DFT results

formula  space group  case  functional  remark  result
Fe3Pt  P63/mmc  -  r2SCAN  -  enthalpy of formation -0.12 eV/atom
Sc9Al3N2  P-3m1  -  r2SCAN  -  enthalpy of formation -0.90 eV/atom
Mg2Mn3O7  P-1  -  r2SCAN  -  enthalpy of formation -2.35 eV/atom
HfNb5C4  C2/m  (001) surface, ending in half a plane of Nb over Nb and C  r2SCAN  -  work function 3.24 eV
RuCuNiAl3  P3m1  -  PET-OMat-S (machine-learned potential)  -  softest optical mode frequency at q = 0 (negative if unstable) 124.3 1/cm
Ba8Al10O5(BO3)12  P-1  -  r2SCAN  -  O 2p PDOS per atom integrated over occupied states 5.1; VBM-referenced center of mass of the occupied O 2p partial DOS -2.68 eV
Cu2NiSiO4  P2/m  -0.8% uniaxial strain along [001]  r2SCAN  without LO-TO splitting  highest phonon wavenumber at q = 0 (without LO–TO splitting) 804 1/cm
Mo2SeTe3  C2/m  2D sheet, 2 layers  rMS-RPBEl  -  surface electron affinity χ 3.91 eV
GaCrMoO6  P42nm  -  r²SCAN+U  -  magnetic moment per atom 0.00 μB/atom
Cmc21 Cs2Se3(010) on Fm-3m CaS(100)  -  -  r²SCAN+rVV10 with HSE06 band edges  -  hole barrier from Cs2Se3 into CaS 0.664 eV; electron barrier from CaS into Cs2Se3 -1.09 eV
Sc12Co6Pt  Im-3  -  r2SCAN  -  magnetic moment per atom 0.02 μB/atom
PtZn2Al  Pmmn  -  r2SCAN  -  average Pt Bader charge -2.13 e; average Zn Bader charge 0.18 e; average Al Bader charge 1.76 e
Cs2PaCl7  C2/c  -  r²SCAN+rVV10  -  Cs-site Vzz -4.14 ×10²¹ V/m²; asymmetry parameter of the electric field gradient at Cs 0.25; magnitude of the Cs quadrupole coupling constant 0.343 MHz; maximum cesium nuclear quadrupole resonance (NQR) frequency 0.073 MHz; Pa-site Vzz -23.6 ×10²¹ V/m²; asymmetry parameter of the electric field gradient at Pa 0.50
Mg3Y3RhPd2  P31m  -  r2SCAN  -  lattice parameter along the a axis 7.387 Å; c lattice constant 4.069 Å
ZrPt2SSe5  Cm  -  PET-OMAD-S+D3(BJ) (machine-learned potential)  doubtful: it relaxed to a cell whose proportions differ from the given one's by over 8%  enthalpy of formation -0.71 eV/atom
MnN2F2  C2/m  -  r²SCAN+rVV10 shifted to the HSE06 gap  -  direct absorption edge (α = 1 μm⁻¹) 5.39 eV; computed absorption edge offset above Eg 0.35 eV; direct absorption edge (α = 10 μm⁻¹) 9.34 eV; direct optical absorption coefficient α at λ = 589 nm 0.00 per μm; limiting efficiency of a 0.5-micrometre-thick solar cell based on the direct absorption spectrum 0.0 %
Cu2MgSnSSe3  Cm  -  AM05  doubtful: it includes the strain energy of another functional's geometry  enthalpy of formation -0.50 eV/atom
RuPt5  C2/m  -  r2SCAN  -  Ru-site Vzz 1.06 ×10²¹ V/m²; magnitude of the Ru quadrupole coupling constant 11.8 MHz; maximum ruthenium nuclear quadrupole resonance (NQR) frequency 3.45 MHz
SrPd(IO3)4  P1  -  r2SCAN  -  Pd 4d PDOS per atom integrated over occupied states 8.5; VBM-referenced center of mass of the occupied Pd 4d partial DOS -1.24 eV; I 5p PDOS per atom integrated over occupied states 2.2; VBM-referenced center of mass of the occupied I 5p partial DOS -5.73 eV; O 2p PDOS per atom integrated over occupied states 4.9; VBM-referenced center of mass of the occupied O 2p partial DOS -3.11 eV
Ag2TeSe  Cm  -  r²SCAN with spin–orbit coupling  The undoped crystal's own electrons and holes change the coefficient by 10 μV/K or more up to 10²¹ per cm³ at 300 K, up to 10²¹ at 600 K and up to 10²¹ at 900 K, and the second set's often at heavier doping and lower temperature too. Those values, of which some even have their sign reversed, hang on the overlap, and on giving electrons and holes the same relaxation time. r2SCAN can close a real gap. HSE06 gives these bands no gap  Seebeck coeff. (intrinsic, 3rd most conductive direction, 300 K) 5 μV K⁻¹; Seebeck coeff. (intrinsic, 3rd most conductive direction, 600 K) 13 μV K⁻¹; Seebeck coeff. (intrinsic, 3rd most conductive direction, 900 K) 25 μV K⁻¹
AuClF  P-1  -  HSE06  -  computed minimum direct band gap 2.39 eV; bandgap calculated with spin–orbit coupling (SOC) 2.12 eV; computed min. direct gap (incl. SOC) 2.38 eV
Te3Se4  C2/m  free carriers (electrons)  r²SCAN with spin–orbit coupling  The undoped crystal's own electrons and holes change the coefficient by 10 μV/K or more up to 10²¹ per cm³ at 300 K, up to 10²¹ at 600 K and up to 10²¹ at 900 K, and the second set's often at heavier doping and lower temperature too. Those values, of which some even have their sign reversed, hang on the overlap, and on giving electrons and holes the same relaxation time. r2SCAN can close a real gap. HSE06 gives these bands no gap  Seebeck coefficient at room temperature and a carrier concentration of 1e+18 cm⁻³ 0 μV K⁻¹; Seebeck coefficient at room temperature and a carrier concentration of 1e+19 cm⁻³ 1 μV K⁻¹; Seebeck coefficient at room temperature and a carrier concentration of 1e+20 cm⁻³ 2 μV K⁻¹; Seebeck coefficient at room temperature and a carrier concentration of 1e+21 cm⁻³ 11 μV K⁻¹
dilithium tartrate (C4H4Li2O6)  C2  -  r²SCAN+rVV10  -  m* of holes at 3° from the normal to (001) 1.6 m₀; effective mass of holes in the b direction 4.9 m₀
Pt2NiZn  P4/mmm  Co_Ni, 1 in 8  PBEsol  doubtful: the cells may be in different spin or electronic states, so their differences needn't come from the stated change  substitution energy E_sub 0.34 eV
ScAu2Zn2  I4/mmm  -  r2SCAN  -  Sc 3d PDOS at EF (states/eV/Sc atom) 0.69; Au 5d PDOS at EF (states/eV/Au atom) 0.052; Zn 3d PDOS at EF (states/eV/Zn atom) 0.005
interface between Be(0001) and PtCoO2(01−12)  -  -  r²SCAN+rVV10  this method failed its lab check  ideal work of separation (W_sep) 2.88 J m⁻²; effective work of adhesion min(W_sep, 2γ_metal) 2.88 J m⁻²; wetting angle θ 64 degrees
YCoFeO5  P21/c  -  r²SCAN+U  -  nearest-neighbour Co–O distance 1.84 Å; nearest-neighbour Fe–O distance 1.87 Å; nearest-neighbour Y–O distance 2.30 Å
(310)-oriented La2RhIrO6 surface  C2/m  -  r2SCAN  -  surface energy 1.20 J m⁻²
MgHgSe2  R3m  -  r²SCAN and r²SCAN+rVV10  -  highest polar LO phonon frequency 310 1/cm
germanous oxide (GeO)  Pca21  Ni_Ge  HSE06  -  (−1/0) thermodynamic transition level above the valence band edge 1.44 eV; (−1/0) thermodynamic transition level below the conduction band edge 1.27 eV; (−2/−1) thermodynamic transition level above the valence band edge 1.96 eV; (−2/−1) thermodynamic transition level below the conduction band edge 0.75 eV
Al4Se4TeS  Pmm2  +1.5% biaxial strain in the (100) plane  M05-2X  -  computed smallest direct gap 5.637 eV
BaZnAsF  P4/nmm  Zn_Ba  r²SCAN with HSE06 band edges  -  zero-phonon line (ZPL) for hole capture at q = -1 0.83 eV; Franck–Condon relaxation energy on hole trapping by the -1 charge state 0.37 eV; avg. phonon energy (h⁺ capture at q = -1) 16 meV; Huang–Rhys factor (lower bound) for hole capture in the -1 charge state 23.1; classical barrier height Eb for nonradiative h⁺ capture at q = -1 0.15 eV; Eem (radiative h⁺ capture, initial charge -1) 0.47 eV